We ran DFT-r2SCAN on RuScSi (space group Pnma) and found that its shear modulus is 57.6 GPa, its Young's modulus is 155 GPa, its Poisson ratio is 0.34, its density is 6.04 g/cm³, its hydrostatic bulk modulus is 162 GPa and its universal anisotropy index is 0.63.
When Cu$_{2}$Bi$_{2}$LaO$_{4}$S$_{2}$ (space group I4/mmm) is calculated with r²SCAN+rVV10, the unscreened plasma energy of free electrons is 1.68 eV, the least unscreened plasma energy over polarisations is 0.18 eV, the lowest plasmon is 0.89 eV, the width of clear window above plasmon is 0.94 eV, the sunlight absorbed by an opaque piece is 76 % and the daylight through a 10 nm film is 70 %.
When NbCoMo4 (space group Cmmm) (on the lattice of NbWMo4) is calculated with r²SCAN+rVV10, the density of states within about 0.2 eV of the Fermi level is 0.835 states/eV per atom, the spin polarisation near the Fermi level is 15.03 % and the largest spin moment on one atom is 1.988 μB.
We ran DFT-r2SCAN on VFeCoIr (space group Pmmm) (remark: metallic, and in good metals electrons carry most of the heat) and found that its bulk over shear modulus is 1.89, its longitudinal sound speed is 5.45 km/s, its transverse sound speed is 3.03 km/s, its mean sound speed is 3.38 km/s, its Debye temperature is 434 K and its minimum lattice thermal conductivity is 1.2 W/(m K).
We ran AK13 on C$_{9}$H$_{5}$N (space group P$\bar{1}$) (+1.5% biaxial strain in the (001) plane, other dimensions held) (remark: doubtful: a control may not isolate what it is meant to, or may not be quite as described) and found that its electron effective mass is 4.34 m_e.
We ran DFT-HSE06 on SnZrO$_{3}$ (space group R$\bar{3}$) and found that its formation energy is -2.6 eV/atom.
We ran r²SCAN, from the optical spectrum on Ti3WN4 (space group Pm-3m) and found that its plasma energy of the free electrons is 8.43 eV.
We ran DFT-r2SCAN on ZrLi$_{2}$Se$_{2}$S (space group Immm) and found that its energy above hull is 27 meV/atom, its cohesive energy is 4.39 eV/atom and its density is 4.14 g/cm³.